AuSnF<sub>6</sub> (space group P-1) was studied in r²SCAN, where its unit cell volume (8 atoms) equals 119.4 Å³.
Within r²SCAN, Al<sub>2</sub>SnSe (space group I-42d) is found to have a unit-cell volume of 429.5 Å³ and a number of atoms in the cell of 16.
Ti2ON2 (space group P1) was studied in r²SCAN, where its unit cell volume equals 419.2 Å³ and its number of atoms in the cell equals 40.
FeSn<sub>2</sub> (space group Fddd) was studied in PET-OMat-S (machine-learned potential), where its unit cell volume equals 924.2 Å³, its number of formula units Z equals 16 and its volume per atom equals 19.25 Å³.
ZnH12TeO9 (space group R3) was studied in MACE-MPA-0 (machine-learned potential), where its unit-cell volume (hexagonal axes) equals 634.1 Å³ and its number of atoms in the cell equals 69.
Rb<sub>4</sub>K<sub>5</sub>Br<sub>9</sub> (space group I4/mmm) was studied in GGA-PBE, where its conventional cell volume (Z = 2) equals 2272 Å³.
InBP<sub>2</sub> (space group R3m) was studied in PET-OMat-S (machine-learned potential), where its cell volume V (hexagonal axes, Z = 3) equals 219.4 Å³.
W<sub>2</sub>Nb<sub>2</sub>V<sub>3</sub>CrC<sub>6</sub> (space group Pm) was studied in GGA-PBEsol, where its volume of the conventional unit cell equals 146.2 Å³ and its number of atoms in the cell equals 14.
Within SevenNet-l3i5 (machine-learned potential), ZrTiSi<sub>2</sub> (space group Pmc2<sub>1</sub>) is found to have a unit cell volume of 132.4 Å³ and a number of atoms in the cell of 8.
P<sub>4</sub>SeS (space group P-1) was studied in HSE06+D3(BJ), where its volume of the unit cell equals 252.4 Å³, its number of formula units Z equals 2 and its volume per atom equals 21.03 Å³.
Within GGA-PBEsol, MgTiO<sub>3</sub> (space group R-3c) is found to have a unit cell volume (hexagonal axes) of 305.5 Å³, a number of atoms in the cell of 30 and a volume per atom of 10.18 Å³.
Within GGA-PBEsol, InGa2ScN4 (space group P3m1) is found to have a unit cell volume (8 atoms) of 104.7 Å³ and a volume per atom of 13.09 Å³.
Nb<sub>4</sub>Co<sub>2</sub>N (space group Fd-3m) was studied in r²SCAN, where its unit cell volume (Z = 16) equals 1561 Å³.
Within r²SCAN, RbAg<sub>3</sub>Te<sub>2</sub> (space group C2/m) is found to have a unit cell volume (12 atoms) of 438.9 Å³.
AlNbO<sub>4</sub> (space group Cm) was studied in r²SCAN, where its volume of the unit cell (24 atoms) equals 288.0 Å³ and its volume per atom equals 12.00 Å³.
Na<sub>3</sub>LiC<sub>2</sub>O<sub>6</sub> (space group Cm) was studied in GGA-PBEsol, where its unit cell volume equals 275.6 Å³ and its number of formula units Z equals 2.
Within r²SCAN, Cd<sub>2</sub>OS (space group I-42d) is found to have a cell volume V of 327.2 Å³ and a number of atoms in the cell of 16.
Within r2SCAN+U, Cu<sub>3</sub>SnO<sub>4</sub> (space group I-42m) is found to have a cell volume V (Z = 2) of 204.6 Å³.
Within GGA-PBE, InCrO<sub>3</sub> (space group R3c) is found to have a conventional cell volume (hexagonal axes) of 337.8 Å³, a number of atoms in the cell of 30 and a volume per atom of 11.26 Å³.
Within MACE-MPA-0 (machine-learned potential), ZrTa<sub>2</sub>AlC<sub>4</sub> (space group P1) is found to have a unit cell volume (16 atoms) of 182.9 Å³.
Within r2SCAN+rVV10, VNi<sub>3</sub> (space group P6<sub>3</sub>/mmc) is found to have a unit cell volume (8 atoms) of 86.14 Å³.
NiIrGe<sub>2</sub> (space group P2<sub>1</sub>/c) was studied in r²SCAN, where its unit cell volume (16 atoms) equals 233.1 Å³.
KAu2As (space group Cmcm) was studied in PET-MAD-S 1.6+D3(BJ) (machine-learned potential), where its unit-cell volume (Z = 4) equals 445.1 Å³ and its volume per atom equals 27.82 Å³.
Be<sub>3</sub>P<sub>2</sub> (space group P-42<sub>1</sub>m) was studied in r²SCAN, where its unit cell volume (10 atoms) equals 127.5 Å³.
Within r²SCAN, CdSc(CO<sub>3</sub>)<sub>2</sub> (space group R-3) is found to have a volume of the conventional unit cell (hexagonal axes, 30 atoms) of 375.3 Å³ and a volume per atom of 12.51 Å³.
AuAsS (space group Cm) was studied in r2SCAN+D3(BJ), where its cell volume V (12 atoms) equals 244.8 Å³ and its volume per atom equals 20.40 Å³.
Cd<sub>5</sub>SSe<sub>2</sub>Te<sub>2</sub> (space group R3m) was studied in Stillinger-Weber (force field), where its unit cell volume (hexagonal axes) equals 883.9 Å³, its number of formula units Z equals 3 and its volume per atom equals 29.46 Å³.
HfCuIr<sub>2</sub>Co<sub>2</sub>Al<sub>2</sub> (space group P-4m2) was studied in GGA-PBEsol, where its unit-cell volume (8 atoms) equals 105.8 Å³ and its volume per atom equals 13.23 Å³.
Os (space group P6<sub>3</sub>/mmc) was studied in r2SCAN+D4, where its volume of the unit cell equals 27.90 Å³ and its number of atoms in the cell equals 2.
Within r2SCAN+rVV10, Ca<sub>6</sub>P<sub>3</sub>F (space group Cmc2<sub>1</sub>) is found to have a cell volume V of 1031 Å³ and a number of atoms in the cell of 40.
Zr<sub>2</sub>Nb<sub>2</sub>Ge<sub>3</sub> (space group C2/m) was studied in PET-OMat-S (machine-learned potential), where its volume of the conventional unit cell equals 261.5 Å³ and its number of formula units Z equals 2.
Ni2AuZn (space group Cmmm) was studied in r²SCAN, where its unit cell volume equals 103.0 Å³ and its number of atoms in the cell equals 8.